First-principles data

Y3Co11B4 (P6/mmm), (10-11) surface, ending in Co over YCo3B and, on the other side, ending in YCo3B over Co
functional: r2SCAN
mean surface energy: 2.32 J/m²
mean tensile surface stress averaged over directions: 1.3 N/m

Mg₂SnGeP₄ (No. 82), (110) face, terminated by MgGeP₂ over P and, on the other side, terminated by P over MgSn
functional: r2SCAN
mean surface energy: 0.81 J/m²
empty surface states below conduction bottom: 0.65 eV
mean tensile surface stress averaged over directions: 0.6 N/m

Sr₂NiPt₃Al₄ (No. 115), (101) face, terminated by a half layer of Sr over PtAl and, on the other side, terminated by a half layer of Sr over NiAl
functional: r2SCAN
mean surface energy: 1.17 J/m²
mean tensile surface stress averaged over directions: 1.4 N/m

NdAu3Al7 (R-3c), (01-12) surface, ending in Au over Al and, on the other side, ending in Al over Al and AuAl
functional: r2SCAN
mean surface energy: 1.35 J/m²
mean tensile surface stress averaged over directions: 1.1 N/m

C15 HfFe2 (Fd-3m), (100) surface, ending in Hf over 2 Fe and, on the other side, ending in 2 Fe over Hf
functional: r2SCAN
mean surface energy: 2.75 J/m²
mean tensile surface stress averaged over directions: 1.5 N/m

Fe₃Al₁₃ (No. 161), (101̄1) face, terminated by 2 Al over Al and, on the other side, terminated by FeAl₃ over Al
functional: r2SCAN
mean surface energy: 1.39 J/m²
mean tensile surface stress averaged over directions: 2.3 N/m

Cu₂MnTi₃S₈ (No. 166), (101̄1) face, terminated by Ti over Cu and, on the other side, terminated by Cu over 4 S
functional: r2SCAN
mean surface energy: 0.89 J/m²
mean tensile surface stress averaged over directions: -0.6 N/m

Ca₄Ag₃Sn (No. 166), (0001) face, terminated by Ag over Ca, Ag, Ca and Ag and, on the other side, terminated by Ca over Sn
functional: r2SCAN
mean surface energy: 0.65 J/m²
mean tensile surface stress averaged over directions: 0.5 N/m

Ca₅Sb₃ (No. 193), (0001) face, terminated by Ca₃Sb₃ over 2 Ca and, on the other side, terminated by 2 Ca over Ca₃Sb₃
functional: r2SCAN+rVV10
mean surface energy: 0.72 J/m²
mean tensile surface stress averaged over directions: 0.2 N/m

cubic trimagnesium diphosphide, (110) face, terminated by Mg₂P over Mg₂P₂ and, on the other side, terminated by Mg₃P over 2 P
functional: r2SCAN
mean surface energy: 0.85 J/m²
filled surface states above valence top: 0.23 eV
mean tensile surface stress averaged over directions: 0.0 N/m

YbNi4Au (F-43m), (100) surface, ending in Au over 2 Ni and, on the other side, ending in 2 Ni over Yb
functional: r2SCAN
mean surface energy: 1.97 J/m²
mean tensile surface stress averaged over directions: 0.9 N/m

MnIrSi (No. 62), (001) face, terminated by Mn over Si
functional: r2SCAN
mean surface energy: 2.04 J/m²
mean tensile surface stress averaged over directions: 0.4 N/m

La4AlSi3 (Pmm2), (010) surface, ending in La2AlSi over La2Si2 and, on the other side, ending in La2Si2 over La2AlSi
functional: r2SCAN
mean surface energy: 1.21 J/m²
mean tensile surface stress averaged over directions: 1.1 N/m

CaMg₄Sn₂ (No. 136), (110) face, terminated by a half layer of Mg over Sn and, on the other side, terminated by a half layer of Mg over Ca₂Sn₂
functional: r2SCAN
mean surface energy: 0.74 J/m²
mean tensile surface stress averaged over directions: 0.4 N/m

monoclinic Mo₉O₂₆ (No. 13), (001) face, terminated by O over O and MoO and, on the other side, terminated by O over MoO and O
functional: r2SCAN
mean surface energy: 0.94 J/m²
mean tensile surface stress averaged over directions: 0.0 N/m

LaCu₂ (No. 191), (0001) face, terminated by 2 Cu over La and, on the other side, terminated by La over 2 Cu
functional: r2SCAN
mean surface energy: 1.14 J/m²
mean tensile surface stress averaged over directions: 0.4 N/m

La₃ZnO (No. 74), (011) face, terminated by O over La and, on the other side, terminated by La over Zn
functional: r2SCAN+rVV10
mean surface energy: 1.15 J/m²
mean tensile surface stress averaged over directions: 1.0 N/m

Sr₂Pd₃Ge (No. 166), (011̄2) face, terminated by PdGe over Sr and, on the other side, terminated by Sr over 2 Pd
functional: r2SCAN
mean surface energy: 0.78 J/m²
mean tensile surface stress averaged over directions: 1.7 N/m

MgSn₃Te₄ (No. 123), (100) face, terminated by MgSnTe₂ over Sn₂Te₂ and, on the other side, terminated by Sn₂Te₂ over MgSnTe₂
functional: r2SCAN+rVV10
mean surface energy: 0.43 J/m²
mean tensile surface stress averaged over directions: 0.5 N/m

GdCd2 (P6/mmm), (0001) surface, ending in Gd over 2 Cd and, on the other side, ending in 2 Cd over Gd
functional: r2SCAN
mean surface energy: 0.95 J/m²
mean tensile surface stress averaged over directions: 0.2 N/m

V₅Ge₃ (No. 193), (0001) face, terminated by 2 V over V₃Ge₃ and, on the other side, terminated by V₃Ge₃ over 2 V
functional: r2SCAN
mean surface energy: 1.73 J/m²
mean tensile surface stress averaged over directions: 2.1 N/m